RaPo (Fm-3m, no. 225), temperature: 600, carriers: electrons, doping: 19 by phonons at Γ and the response to a field (r2SCAN+rVV10) => AMSET input static dielectric constant ε0 11.5, effective polar phonon energy 13 meV
GeTe (Pnma, no. 62) by r2SCAN+rVV10 => monolayer electron affinity χ 3.34 eV, layer thickness d (between outermost atomic centres) 2.93 Å, stacking period per layer in the parent crystal 5.91 Å, shortest distance between atoms in adjacent layers 3.74 Å
YPd3Au4 (I4/mmm) by DFT (r2SCAN) => R(450 nm) 52 %, R(550 nm) 53 %, R(633 nm) 52 %, R(650 nm) 52 %
monoclinic ZrO2 (P21/c), Sc on Zr's site next to Ti on Zr's site by hybrid DFT (HSE06) (remark: the host may rearrange around Sc_Zr–Ti_Zr(+2); the host may rearrange around Sc_Zr(+1)) => pairing energy (positive means attraction) for (Sc_Zr–Ti_Zr)^+2 formed from Sc_Zr^+1 + Ti_Zr^+1 0.08 eV
TiNbSe4 (P2/m, no. 10) by r2SCAN+rVV10 => NN Ti–Se separation 2.56 Å, NN Nb–Se separation 2.59 Å
(0001)-oriented NiAs-type NiBi surface, terminated by half a layer of Ni over Bi by DFT (r2SCAN) => mean of the two principal surface stresses (tension positive) 1.7 N/m
NiAs-type IrSn by HSEsol => electronic density of states near the Fermi level (within about 0.2 eV) 0.310 states/eV per atom, average electron speed at the Fermi level 9.702 10⁵ m/s
cubic V(110)/cubic GaN(110) stack by r2SCAN+rVV10 (remark: this method failed a lab check: work of separation) => work of separation 4.03 J m⁻²
LaYAg (Cmcm, no. 63) by DFT (r2SCAN) => R(450 nm) 56 %, R(550 nm) 56 %, R(633 nm) 58 %, R(650 nm) 58 %
(10-10)-oriented DyNiP surface (P63/mmc, no. 194), terminated by 0.5 Dy (out of 2 Dy) over Ni (out of NiP), P (out of NiP), 1.5 Dy (out of 2 Dy) and NiP by DFT (r2SCAN) => surface formation energy 1.95 J m⁻²
Ge3(PO4)F3 (P1) by DFT (r2SCAN) => mean atomic volume 16.4 Å^3/atom
CeMoF6 (P312, no. 149) by r2SCAN+U => electron effective mass 35.00 m_e
Ta3In (P4/mmm, no. 123), +1.2% isotropic strain within the (100) plane by DFT (r2SCAN) => frequency of the lowest Γ-point optical mode (negative values denote imaginary frequencies) 106.2 cm⁻¹
wolframite-type MgWO4 (P2/c), Ce on Mg's site by r2SCAN with HSE06 band edges (remark: further charges may be stable) => ZPL (h⁺ capture at q = +1) 2.95 eV, relaxation energy for hole capture in charge state +1 0.73 eV, mean energy of the phonons coupled to hole capture by a centre of charge +1 84 meV, lower-bound estimate of the Huang–Rhys parameter S for hole trapping in charge state +1 8.7, classical barrier height Eb for nonradiative h⁺ capture at q = +1 1.68 eV, emission peak energy for radiative hole capture in charge state +1 2.21 eV
HfSeS on ZrSe2 by r2SCAN+rVV10 with HSE06 band edges (remark: this method failed a lab check: barrier for holes) => ΔEv (ZrSe2 relative to HfSeS) 0.156 eV
Na3Sc2NpS6 (C2/m, no. 12) by DFT (r2SCAN) => Np spin moment magnitude (with SOC) 3.40 Bohr magnetons
Nd4O5Se (P-3m1, no. 164) by DFT (r2SCAN) => incompressibility 122 GPa
K4CePu3O12 (C2/m, no. 12) by r2SCAN+U => number of electrons in occupied 3p states per K atom 6.0, VBM-referenced center of mass of the occupied K 3p partial DOS -12.30 eV, number of electrons in occupied 5d states per Ce atom 1.4, VBM-referenced center of mass of the occupied Ce 5d partial DOS -3.18 eV, number of electrons in occupied 4f states per Ce atom 0.9, VBM-referenced center of mass of the occupied Ce 4f partial DOS -1.86 eV
tetragonal CaZnF4(001)/cubic Sr3BiN(100) stack by r2SCAN+rVV10 => work of separation 1.32 J m⁻², minimum distance across the interface d_min 1.85 Å, interface dipole 0.817 eV
Tl2TiBr5Cl (I4mm, no. 107) by r2SCAN+rVV10 => ΔE(VB1–VB2) 0.00 eV
MgNiP4O12 (C2/c, no. 15) by r2SCAN+U => energy above the convex hull 0.0 meV per atom, mass density 3.16 g/cm3
alpha-As2Te3 (C2/m), holes by HSE06 + spin-orbit coupling => maximum S²σ/τ at 300 K 10 ×10¹⁰ W/(m K² s), maximum S²σ/τ at 600 K 27 ×10¹⁰ W/(m K² s), maximum S²σ/τ at 900 K 43 ×10¹⁰ W/(m K² s)
bixbyite In2O3, complex of substitutional C on the O site and substitutional Mo on the In site by DFT (r2SCAN) (remark: C_O–Mo_In(+6) has rearranged away from the named sites; C_O–Mo_In(+6) may not be converged; the host may rearrange around C_O–Mo_In(+6); a level of C_O–Mo_In may be missing) => ε(+6/+3) − Ev 0.34 eV
SrRu2Sn2B (P4/mmm) by DFT (r2SCAN) => number of electrons in occupied 4d states per Ru atom 7.5, centroid of the occupied Ru 4d PDOS (EF = 0) -2.98 eV, number of electrons in occupied 5s states per Sn atom 1.4, centroid of the occupied Sn 5s PDOS (EF = 0) -8.33 eV, number of electrons in occupied 5p states per Sn atom 2.8, centroid of the occupied Sn 5p PDOS (EF = 0) -3.43 eV